Calculated properties

TiCoMo (Imma) by DFT (PBEsol) -> lowest zone-center optical phonon frequency (negative if imaginary) 59.21 cm^-1
cubic ordered In0.875Ga0.125P (F-43m, No. 216), Ga_In defect, lattice site 4a (0 0 0), growth environment most favourable for its incorporation by r2SCAN+rVV10 with HSE06 band edges -> energy of formation for net charge 0 with the electron chemical potential at the VBM 0.02 eV
tetragonal Al4AsTe3 (I4/mmm, No. 139) by SevenNet-0 (machine-learned potential) -> lowest zone-center optical phonon frequency (negative if imaginary) -122.8 cm^-1
orthorhombic Ca2LaRh (Pnma, No. 62) by r2SCAN meta-GGA -> interband part of Im ε(ω) at a photon energy of 0.5 eV 70, interband part of Im ε(ω) at a photon energy of 0.75 eV 42, interband part of Im ε(ω) at a photon energy of 1 eV 32, interband part of Im ε(ω) at a photon energy of 1.25 eV 23, interband part of Im ε(ω) at a photon energy of 1.5 eV 18, interband part of Im ε(ω) at a photon energy of 2 eV 13
cubic nickelic oxide (Ia-3, No. 206) by r2SCAN+U -> bulk modulus K 187 GPa
hexagonal Ta4SnC2As (P-6m2, No. 187), (0001) biaxial strain, ε = +0.8% by r2SCAN meta-GGA -> calculated bandgap energy 0.00 eV
glassy Co50Fe15B35 by r2SCAN meta-GGA (remark: a learned potential made the glass) -> ρ 7.693 g/cm^3, average coordination number 11.835, bond length averaged over all bonds 2.337 angstrom, energy of formation from the elements -0.037 eV per atom
triclinic KMn2PdBr8 (P-1, No. 2) by r2SCAN+U+rVV10 -> formation energy relative to the convex hull 100 meV/atom, mass density 4.27 g/cm^3
orthorhombic SrBiSb (Cmcm, No. 63) by r2SCAN+rVV10 -> free-carrier plasma frequency 4.47 eV, root-mean-square Fermi velocity 8.95 ×10⁵ m/s, λ × ρ0 26.5 ×10⁻¹⁶ Ω m², min. plasma freq. 1.22 eV, largest principal plasma frequency 5.67 eV, resistivity–mean free path product along the best axis 18.8 ×10⁻¹⁶ Ω m²
orthorhombic ZnAsTe (Pmn21, No. 31) by DFT (PBEsol) -> lowest zone-center optical phonon frequency (negative if imaginary) 41.19 cm^-1, electron-phonon coupling constant λ 0.722, conduction-electron mean free path at 300 K 4.331 nm
rhombohedral GaAl2B2As5 (R3m, No. 160) by DFT (PBEsol) -> lowest zone-center optical phonon frequency (negative if imaginary) 48.00 cm^-1
SrZrO3 (001) [Pnma]/Ta (110) [Im-3m] by r2SCAN+rVV10 (remark: an idealized interface; this method failed its lab check) -> clamped-ion inverse interface capacitance -2.6 m²/F, ΔEOT in the optical (ion-clamped) limit -0.9 angstrom
Na3FeF6 (P21/c) by r2SCAN+U -> main component Vzz of the EFG tensor at Fe 0.78 ×10²¹ V/m², Fe quadrupolar asymmetry parameter ηQ 0.90
hexagonal Hf3Ti2Rh3 (P63/mcm, No. 193) by r2SCAN meta-GGA -> ΔEf -0.72 eV per atom
monoclinic RhPtZn (Pm, No. 6) by r2SCAN meta-GGA -> interband part of Im ε(ω) at a photon energy of 0.5 eV 118, interband part of Im ε(ω) at a photon energy of 0.75 eV 63, interband part of Im ε(ω) at a photon energy of 1 eV 46, interband part of Im ε(ω) at a photon energy of 1.25 eV 37, interband part of Im ε(ω) at a photon energy of 1.5 eV 29, interband part of Im ε(ω) at a photon energy of 2 eV 19
rhombohedral ordered Cs0.5Li0.5InBr4 (R32, No. 155) by r2SCAN + SOC -> r²SCAN bandgap including SOC 3.15 eV
Sc5TiCu6 (Immm) by r2SCAN meta-GGA -> Sc 3d partial density of states at the Fermi level per eV per Sc atom 0.72, Ti 3d partial density of states at the Fermi level per eV per Ti atom 1.37, Cu 3d partial density of states at the Fermi level per eV per Cu atom 0.10
orthorhombic PtGeTe (Pbca, No. 61) by r2SCAN meta-GGA -> main component Vzz of the EFG tensor at Ge 11.8 ×10²¹ V/m², Ge quadrupolar asymmetry parameter ηQ 0.34, absolute value of the nuclear quadrupole coupling constant of germanium 56.1 MHz, highest ν_NQR(Ge) 9.27 MHz, main component Vzz of the EFG tensor at Te 6.28 ×10²¹ V/m², Te quadrupolar asymmetry parameter ηQ 0.58
monoclinic BaPtSn (C2/m, No. 12) by r2SCAN meta-GGA -> worst-axis ρ0λ 57.8 ×10⁻¹⁶ Ω m²
tetragonal CuHg2BS4 (I-4, No. 82), H_i defect by r2SCAN with HSE06 band edges -> (1+/0) thermodynamic transition level above the valence band edge 1.25 eV, (1+/0) thermodynamic transition level below the conduction band edge 0.01 eV
Sc4Al3N7 (R-3m) by PET-OMat-S (machine-learned potential) -> mean atomic volume 10.2 Å³/atom
monoclinic C4H10INO (P21/c, No. 14) by HSE06 hybrid DFT -> calculated Eg^dir 5.61 eV, calculated SOC-corrected band gap 5.38 eV, calculated min. direct gap (incl. SOC) 5.38 eV
tetragonal CaRuGe3 (I4mm, No. 107) by r2SCAN meta-GGA -> absolute value of the nuclear quadrupole coupling constant of ruthenium 27.7 MHz, highest ν_NQR(Ru) 8.32 MHz
monoclinic Pd3Ag7 (C2/m, No. 12) by r2SCAN meta-GGA -> DOS at the Fermi level 0.25 per eV per atom
Ca2FeN2 (Pnma) by r2SCAN meta-GGA -> hole effective mass along [100] 0.58 m_0, hole effective mass along [001] 4.3 m_0
orthorhombic Cu2GeO3 (Imm2, No. 44) by r2SCAN + SOC (remark: The undoped crystal's own electrons and holes change the coefficient by 10 μV/K or more up to 10²⁰ per cm³ at 300 K, up to 10²¹ at 600 K and up to 10²¹ at 900 K, and the second set's often at heavier doping and lower temperature too. Those values, of which some even have their sign reversed, hang on the gap, and on giving electrons and holes the same relaxation time. r2SCAN can close a real gap. HSE06 gives these bands a gap of 1.30 eV) -> undoped c-axis Seebeck coefficient at 300 K -70 μV/K, undoped c-axis Seebeck coefficient at 600 K -82 μV/K, undoped c-axis Seebeck coefficient at 900 K -94 μV/K
monoclinic C4H12Al2B12Cl12 (P21/c, No. 14), at 3 GPa by r2SCAN+D3(BJ) -> calculated bandgap energy 3.38 eV
monoclinic C16H14N2O4Pb(010) surface (C2/c, No. 15), outermost layer 2 H, subsurface 2 H and C2N2, from the bulk band edges by HSE06 hybrid DFT -> surface ionization potential 5.82 eV
tetragonal ScCrIr4Ga2 (P4/mmm, No. 123) by r2SCAN meta-GGA -> free-carrier plasma frequency 3.73 eV, root-mean-square Fermi velocity 4.99 ×10⁵ m/s, λ × ρ0 18.6 ×10⁻¹⁶ Ω m², min. plasma freq. 1.76 eV, largest principal plasma frequency 5.95 eV, resistivity–mean free path product along the best axis 7.83 ×10⁻¹⁶ Ω m²
Al25Si12.5O62.5 glass (at.%), Na_i defect, averaged over sites, EF = E_VBM, μ_Na from bcc Na by r2SCAN meta-GGA (remark: the same calculation in HSE06 failed its lab check; a learned potential made the glass) -> formation energy in charge state +1 -4.23 eV, formation energy in charge state 0 0.13 eV
Pt (100) [Fm-3m]/BaMoO3 (100) [Pm-3m] by r2SCAN+rVV10 -> ideal work of separation 2.33 J/m^2, shortest interfacial contact distance 2.19 angstrom, work function of Pt minus that of BaMoO3 2.53 eV
orthorhombic Ni2Ga2O5 (I212121, No. 24) by r2SCAN+U (remark: the magnetic order is undecided) -> highest magnetic moment on any atom 1.70 μB, μ_0M_s 0.00 T, min(E_non-FM) − EFM -43 meV per magnetic atom